Computed values

1. Sr2CaTe3 in P-3m1: SCAN volume of the unit cell (Z = 1) 215.3 Å³
2. HgAu2SnSe3S in Cm: r2SCAN+rVV10 unit-cell volume (16 atoms) 416.6 Å³
3. ZnPuO4 in Pnc2: r²SCAN unit cell volume 152.9 Å³, number of atoms in the cell 12
4. Fe10CoPt in P-1: r²SCAN conventional cell volume (12 atoms) 144.5 Å³
5. Ti6CoNi5 in C2/m: r²SCAN volume of the unit cell (24 atoms) 320.9 Å³, volume per atom 13.37 Å³
6. Mo2AlN3 in R32: PBE unit cell volume (hexagonal axes, 36 atoms) 351.5 Å³, volume per atom 9.763 Å³
7. Zr3B5C in P-62m: r²SCAN unit cell volume 90.27 Å³, number of atoms in the cell 9
8. hafnium titanate (HfTiO4) in P-4m2: r²SCAN volume of the unit cell (6 atoms) 62.80 Å³
9. CsScF4 in I-4m2: SCAN volume of the unit cell 243.0 Å³, number of atoms in the cell 12, volume per atom 20.25 Å³
10. Ag2Al2SSe3 in C2: PET-OMAD-S (machine-learned potential) volume of the conventional unit cell 369.6 Å³, number of formula units Z 2, volume per atom 23.10 Å³
11. ZnHgV2O7 in C2: PBEsol unit cell volume 289.9 Å³, number of atoms in the cell 22
12. V3Cr2W3 in Fmmm: MACE-MPA-0 (machine-learned potential) cell volume V 455.0 Å³, number of formula units Z 4, volume per atom 14.22 Å³
13. AlHf3N5 in Pnma: r²SCAN unit cell volume (Z = 4) 447.5 Å³
14. Cs3RbMn2Br9 in P-3m1: r2SCAN+U+rVV10 unit cell volume 537.0 Å³, number of formula units Z 1
15. La4SnSbN in Cmcm: r2SCAN+rVV10 unit-cell volume (28 atoms) 831.0 Å³
16. Li4Al3GaO8 in C2: PBEsol conventional cell volume 345.3 Å³, number of formula units Z 2, volume per atom 10.79 Å³